Simulation summary

A dilute Ru solute in C54 TiSi2 (Fddd) was studied in r2SCAN (remark: it replaces Ti), where its solution enthalpy at the solid solubility limit equals 0.55 eV and its solute-induced volume change equals -5.6 Å³ per solute atom.
Au2InSn2Sb (P-4m2) was studied in r2SCAN, where its near-Fermi-level density of states (DOS, window half-width ≈ 0.2 eV) equals 0.393 states/eV per atom, its direction-averaged Drude plasma frequency equals 6.077 eV, its unscreened plasma energy in the basal plane equals 5.870 eV, its c-axis Drude plasma frequency equals 6.470 eV, its direction-averaged ρλ equals 13.64 10⁻¹⁶ Ω m² and its ρλ figure of merit for basal-plane transport equals 14.27 10⁻¹⁶ Ω m².
Interstitial hydrogen in cubic Pd4In3Sb5 (P-43m, no. 215) was studied in r2SCAN, where its H–host binding energy for a single guest atom equals -0.98 eV, its V(host + one H atom) − V(host) equals 10.2 Å3 and its ΔM_tot of the cell on adding one H atom equals 0.00 μB.
monoclinic KAgPd2F8 (P2/m, no. 10) was studied in r2SCAN, where its Pd–F nearest-neighbor distance equals 1.93 Å, its Ag–F nearest-neighbor distance equals 2.35 Å and its K–F nearest-neighbor distance equals 2.50 Å.
Within r2SCAN, tetragonal HfRh5P (P4/mmm, no. 123) is found to have an absorption cross section per unit volume of a small sphere in water from 400 to 700 nm of 11 μm²/μm³ and an absorption cross section per unit volume of a small sphere in water from 700 to 1350 nm of 5.2 μm²/μm³.
Within r²SCAN+rVV10, triclinic Sm(NO3)3·6H2O (P-1, no. 2) is found to have a number of 2p electrons per oxygen atom in filled states of 4.7 and a DOS-weighted average of E − E_VBM over occupied O 2p states of -3.19 eV.
Within r²SCAN+U+rVV10, rhombohedral RbMnBrCl2 (R-3m, no. 166) is found to have an average electron effective mass of 3.90 m0.
Within r2SCAN, orthorhombic La6SnGe2 (Immm, no. 71) is found to have a (ρλ)_max (worst transport axis) of 60.2 ×10⁻¹⁶ Ω m² and a charge-current spin polarization Pj of 6 %.
cubic Y3InN (Pm-3m, no. 221) was studied in AM05, where its incompressibility equals 91 GPa.
rhombohedral Cs2NaRh3F12 (R-3m, no. 166) was studied in r²SCAN with spin–orbit coupling, where its magnitude of the valence-band spin splitting equals 0.00 meV, its spin-splitting coefficient αVB equals 0.00 eV Å, its spin-splitting energy ΔE (CB) equals 0.00 meV and its SOC-induced spin-splitting parameter α (conduction band) equals 0.00 eV Å.
BaTiN2 (I-42d) (at 20 GPa) was studied in PBEsol, where its lowest zone-centre optic mode frequency (negative when imaginary) equals 83.04 cm^-1, its average ε∞ equals 8.527, its isotropically averaged refractive index n(λ → ∞) equals 2.920 and its extraordinary minus ordinary refractive index equals -0.302.
Within LC-ωPBE, NaInTe2 (I4/mcm) (on the r2SCAN+rVV10 structure) is found to have a calculated bandgap of 5.63 eV.